Calculated properties

DFT-PBEsol run on ZrSnO4 (space group C2/c, No. 15) finished: mean electronic relative permittivity = 5.222, long-wavelength refractive index (mean over directions) = 2.285